First-principles data

Within DFT (r2SCAN), TaTiGeC [P-6m2, no. 187] is found to have an E_above_hull of 10 meV per atom, an atomization energy per atom of 6.75 eV/atom, a DOS(E_F) of 0.54 per eV per atom, a band-structure Sommerfeld coefficient γ_band of 5.08 mJ/(mol K²), a mass per unit volume of 9.52 g/cm3 and an energy of formation including the spin-orbit interaction of -0.719 eV/atom.
Within DFT (r2SCAN), La3Y2Mg3 [Immm] is found to have an E_above_hull of 24 meV per atom, an atomization energy per atom of 3.22 eV/atom, a DOS(E_F) of 1.19 per eV per atom, a band-structure Sommerfeld coefficient γ_band of 22.40 mJ/(mol K²) and a mass per unit volume of 4.34 g/cm3.
Mn₃MoV₂ [P4/mmm, no. 123] was studied in DFT (r2SCAN), where its E_above_hull equals 88 meV per atom, its atomization energy per atom equals 4.18 eV/atom, its DOS(E_F) equals 0.81 per eV per atom, its band-structure Sommerfeld coefficient γ_band equals 11.52 mJ/(mol K²) and its mass per unit volume equals 7.44 g/cm3.
Within DFT (r2SCAN), GaZnAsS [R3m, no. 160] is found to have a phonon entropy S_ph(50 K) of 12.8 J/(mol K), a phonon entropy S_ph(100 K) of 40.0 J/(mol K), a phonon entropy S_ph(200 K) of 89.2 J/(mol K), a phonon entropy S_ph(298 K) of 124.0 J/(mol K), a phonon entropy S_ph(600 K) of 190.8 J/(mol K) and a phonon entropy S_ph(1000 K) of 241.2 J/(mol K).